First-principles data

1. V2AlAs3 (P63/mcm, no. 193): r2SCAN+rVV10 highest magnetic moment on any atom 1.85 μ_B, μ0M 0.00 T, Fermi-level spin polarization magnitude 0.00 %, E(lowest non-FM order) − E(FM) -98 meV per magnetic atom
2. UVO5 (Pbcm, no. 57): r2SCAN+U largest sphere-integrated spin magnetisation 0.88 μ_B
3. BaMgAuSn2 (I-4m2, no. 119): r²SCAN reflectivity (450 nm) 49 %, reflectivity (550 nm) 50 %, reflectivity (633 nm) 45 %, reflectivity (650 nm) 44 %
4. Al3(As4O6)(AsO4)3 (P-43n, no. 218): HSE theoretical Eg (direct) 5.27 eV, theoretical band gap with SOC 5.21 eV
5. Nb2Se(001) contact on BaSiF6(10-10): r2SCAN+rVV10 with HSE06 band edges (remark: this method failed a lab check: a barrier's change between two metals on one substrate) ΦBn 2.99 eV, ΦBp 7.33 eV
6. Ti5Ga2N (103) (I4/mmm, no. 139): r²SCAN work function φ 3.45 eV
7. anosovite-type Ta3N5: r²SCAN incompressibility 259 GPa
8. Mo2C (P-3m1, no. 164): r²SCAN vibrational Helmholtz free energy at 50 K 61 meV/atom, vibrational Helmholtz free energy at 100 K 59 meV/atom, vibrational Helmholtz free energy at 200 K 49 meV/atom, vibrational Helmholtz free energy at 298 K 31 meV/atom, vibrational Helmholtz free energy at 600 K -61 meV/atom, vibrational Helmholtz free energy at 1000 K -240 meV/atom